Calculations on rhombohedral GaGeSb2 (space group R-3m, rhombohedral) with PET-OMat-S (machine-learned potential) yield a cell volume V (hexagonal axes, Z = 3) of 295.5 Å³ and a volume per atom of 24.63 Å³. Calculations on cubic Ba2AlNbO6 (barium aluminum niobate) (space group Fm-3m, cubic) with DFT-HSE06 yield a cell volume V (40 atoms) of 502.4 Å³ and a volume per atom of 12.56 Å³. With DFT (LDA), we obtain for RbCsZn2As2 (space group P-3m1) a cell volume V of 166.4 Å³, a number of atoms in the cell of 6 and a volume per atom of 27.74 Å³. With rev-vdW-DF2, we obtain for Sb4S3 (space group R-3m) a cell volume V (hexagonal axes, 21 atoms) of 547.8 Å³. Calculations on tetragonal Fe2Co2Pd (space group I4/mmm, tetragonal) with EAM (force field) yield a cell volume V (Z = 2) of 119.8 Å³. Calculations on orthorhombic DyScS3 (space group Pnma, orthorhombic) with DFT-r2SCAN yield a cell volume V (Z = 4) of 424.0 Å³. Calculations on trigonal VCrC (space group P3m1, trigonal) with MACE-MPA-0 (machine-learned potential) yield a cell volume V of 30.81 Å³ and a number of formula units Z of 1. With DFT-r2SCAN, we obtain for hexagonal MoP (molybdenum phosphide) (space group P6_3/mmc, hexagonal) a cell volume V (Z = 4) of 115.5 Å³. Calculations on triclinic TaSe2Cl2 (space group P-1, triclinic) with r2SCAN+rVV10 yield a cell volume V of 236.5 Å³ and a number of formula units Z of 2. Calculations on Cd5Mg3Se6Te2 (space group R3m) with DFT-r2SCAN yield a cell volume V (hexagonal axes) of 1413 Å³ and a number of formula units Z of 3. Calculations on V2WSi2 (space group P4/mbm) with DFT-PBEsol yield a cell volume V (Z = 2) of 132.2 Å³. With LDA+U, we obtain for ScFeO3 (space group P4mm) a cell volume V (Z = 1) of 57.93 Å³ and a volume per atom of 11.59 Å³. Calculations on orthorhombic Mg2LaYPd2Si4 (space group C222, orthorhombic) with DFT-HSE06 yield a cell volume V (Z = 2) of 370.3 Å³. Calculations on rhombohedral Mg2Hg5Se2Te5 (space group R3m, rhombohedral) with DFT-PBEsol yield a cell volume V (hexagonal axes, Z = 3) of 1358 Å³. Calculations on cubic HfCu4Au (space group F-43m, cubic) with DFT-PBEsol yield a cell volume V (24 atoms) of 322.2 Å³ and a volume per atom of 13.43 Å³. With DFT-PBE, we obtain for B2 TiPt (space group Pm-3m, cubic) a cell volume V of 32.10 Å³ and a number of atoms in the cell of 2.